Compound & Symmetry & Method & ⟨V$_{Bader}$⟩(W) [Å³] & ⟨V$_{Bader}$⟩(Pt) [Å³] \\
\hline
W$_3$Pt$_{11}$ & Amm2 & r2SCAN meta-GGA & 12.5 & 16.0 \\